When the neodymium molybdenum oxide Nd₂MoO₆ (I4₁/acd) is calculated with DFT (r2SCAN), the per-axis rms displacement of Nd atoms from equilibrium at 298 K is 0.068 Å, the per-axis rms displacement of Mo atoms from equilibrium at 298 K is 0.085 Å and the per-axis rms displacement of O atoms from equilibrium at 298 K is 0.096 Å.
When C₁₂H₂₀AuN₃Se (P1̄) is calculated with r2SCAN+rVV10, the n(N 2p) per atom summed over filled states is 3.4, the occupied N 2p band centre relative to the VBM is -4.75 eV, the n(H 1s) per atom summed over filled states is 0.7, the occupied H 1s band centre relative to the VBM is -4.78 eV, the n(Au 5d) per atom summed over filled states is 9.6 and the occupied Au 5d band centre relative to the VBM is -2.24 eV.
When the rhodium iridium boride RhIrB (P2₁/m) is calculated with DFT (r2SCAN), the principal EFG component V_zz at the Rh site is -2.09 ×10²¹ V/m², the EFG asymmetry parameter η at the Rh site is 0.54, the EFG asymmetry parameter η at the B site is 0.01, the B quadrupolar coupling magnitude is 0.499 MHz and the highest B NQR frequency is 0.249 MHz.
We ran hybrid DFT (HSE06) on an oxygen divacancy in rutile GeO₂ (remark: v_O–v_O(+4) may not be converged) and found that its total magnetisation (charge state +4) is 0 μB.
We ran DFT-PBEsol on the (1 0 1) surface of intermetallic CrCoAl₂ (P4/mmm) and found that its WF is 4.1 eV.
When VN on Ge(111) is calculated with r2SCAN with HSE06 band edges (remark: this method failed its lab check), the Schottky barrier Φ_n is 0.70 eV and the Schottky barrier Φ_p is -0.04 eV.
We ran DFT (r2SCAN) on intermetallic YRhInGa₄ (P4/mmm) and found that its E_f is -0.6 eV per atom.
We ran r2SCAN+rVV10 on intermetallic LaCoIn₂Bi (P4/mmm) and found that its DOS at E_F with SOC is 0.76 per eV per atom.
When the cesium thallium protactinium chloride CsTlPaCl₆ (P3̄1c) is calculated with hybrid DFT (HSE06), the theoretical energy band gap is 3.0 eV.
We ran DFT (r2SCAN) on Pb2Ac2O7 (Fd-3m) and found that its energy separation between the two highest valence bands is 0.00 eV.
We ran r2SCAN+rVV10 on C₁₂H₈AgF₆N₆P (P1̄) and found that its bulk/shear modulus ratio is 2.30, its speed of sound (longitudinal) is 3.45 km/s, its transverse sound velocity is 1.81 km/s, its Debye velocity is 2.03 km/s, its Debye characteristic temperature is 274 K and its amorphous limit of the lattice thermal conductivity is 0.81 W m⁻¹ K⁻¹.
We ran MACE-MPA-0 (machine-learned potential) on ZnCu₂SiS₂Se₂ (Fmm2) ((001)-plane biaxial strain: -3%, cell clamped out of plane) and found that its frequency of the lowest Γ-point optical mode (negative values denote imaginary frequencies) is 64.39 cm⁻¹.
When AlTaO4 (Cmmm) is calculated with revTPSS, the E_f is -2.9 eV per atom.
We ran SevenNet-0+D3(BJ) (machine-learned potential) on C₁₂H₁₂S₄ (P2₁/c) (at 8 GPa) and found that its frequency of the lowest Γ-point optical mode (negative values denote imaginary frequencies) is 36.29 cm⁻¹.
In experiments on VO2 (rutile, P42/mnm), the Curie-Weiss temperature is -720 K (magnetic susceptibility). When the vanadium oxide VO₂ (Cc) is calculated with r2SCAN+U, the Curie temperature is 131 K, the mean-field ordering temperature is 186 K, the Curie-Weiss temperature θ_CW is 184 K, the bandwidth of spin-wave excitations is 156 meV, the spin wave stiffness D is 164 meV Å² and the micromagnetic exchange constant is 1.9 pJ/m.
When LuCu4In (F-43m) is calculated with DFT (LDA), the E_f is -0.3 eV per atom.
When hexagonal Nb₂AlC(0001)/rhombohedral GaF₃(011̄2) is calculated with r2SCAN+rVV10 with HSE06 band edges (remark: this method failed a lab check: a barrier's change between two metals on one substrate), the Schottky barrier Φ_n is 0.979 eV and the Schottky barrier Φ_p is 6.78 eV.
When Ba2MgSe2Cl2 (I4/mmm) (on the lattice of Ba2MgS2Cl2) is calculated with r2SCAN+rVV10+SOC, the theoretical minimum direct band gap is 2.573 eV.
We ran r2SCAN+rVV10 on the hexagonal MnBi(101̄0)/cubic LiCl(100) interface (remark: this method failed a lab check: work of separation) and found that its separation work is 0.21 J/m2.
When NiSe6IBr (P1) is calculated with vdW-DF, the E_f is -0.2 eV per atom.
We ran r2SCAN+rVV10 on ordered Sr₀.₅Ca₀.₅InBr₃ (R3) and found that its principal EFG component V_zz at the Sr site is 1.89 ×10²¹ V/m², its EFG asymmetry parameter η at the Sr site is 0.00, its Sr quadrupolar coupling magnitude is 13.9 MHz, its highest Sr NQR frequency is 2.32 MHz, its principal EFG component V_zz at the Ca site is 0.51 ×10²¹ V/m² and its EFG asymmetry parameter η at the Ca site is 0.00.
When the zirconium iron ruthenium boride Zr₂FeRu₅B₂ (P4/mbm) is calculated with DFT (r2SCAN), the bulk modulus B is 247 GPa.
When a neutral vacant Ti site (site 1 of 3) in Ti₃SiO₈ (Pm) (cell size N_atoms = 24) is calculated with LDA+U, the total spin magnetic moment of the cell is 2 μB and the highest spin magnetic moment among all atomic sites is 0.936 μB.
When RbK₇SrMgW₄ReO₂₄As (P1) (non-spin-polarized) is calculated with hybrid DFT (HSE06), the V/N is 20 A^3/atom.
When the (103) surface of YCuAs2 (P4/nmm) is calculated with DFT (r2SCAN), the WF is 4.1 eV.
We ran r2SCAN, for one domain at 0 K on Ga₃SiCN₃ (Pm) and found that its abs(d_33) is 0.0 pC/N.
We ran DFT (r2SCAN) on WGe5C6 (C222) (at 12 GPa) and found that its maximum distance from Ge to its first-shell neighbors is 1.969 Å and its relative volume variation is -5.659 %.
When Al (Fm-3m) is measured, the cohesive energy is 3.39 eV per atom (0 K). When Al (cubic, Fm-3m) is measured, the density is 2.7 g/cm³ (293 K). When Al (I4̄3m) (non-spin-polarized) is calculated with DFT (r2SCAN), the mass density is 2.74 g/cm^3, the cohesion energy is 3.53 eV per atom and the DOS(E_F) is 0.35 per eV per atom.
We ran DFT (r2SCAN) on intermetallic Sr₂Cu₃AgSn₄ (P4̄m2) and found that its average Bader volume of Sr is 19.7 Å^3, its average Bader volume of Cu is 18.8 Å^3, its average Bader volume of Ag is 22.8 Å^3 and its average Bader volume of Sn is 27.5 Å^3.
We ran DFT-PBEsol on the calcium copper oxide CaCu₂O₂ (I4₁/amd) (remark: without LO-TO splitting) and found that its top zone-centre optical mode is 631 cm⁻¹.
When the lanthanum gadolinium oxide LaGdO₂ (R3̄m) is calculated with DFT (r2SCAN), the modulus of elasticity in shear is 79 GPa and the Young modulus is 196 GPa.
When p-type transport in 1T-HfS₂ is calculated with r2SCAN + SOC (remark: The undoped crystal's own electrons and holes change the coefficient by 10 μV/K or more up to 10¹⁸ per cm³ at 900 K, and the second set's often at heavier doping and lower temperature too. Those values hang on the gap, and on giving electrons and holes the same relaxation time. r2SCAN usually makes a gap too narrow. HSE06 gives these bands a gap of 1.84 eV), the Seebeck coefficient α for a doping density of 1e+18/cm³ at 900 K is 686 μV K⁻¹, the Seebeck coefficient α for a doping density of 1e+19/cm³ at 900 K is 504 μV K⁻¹, the Seebeck coefficient α for a doping density of 1e+20/cm³ at 900 K is 308 μV K⁻¹ and the Seebeck coefficient α for a doping density of 1e+21/cm³ at 900 K is 136 μV K⁻¹.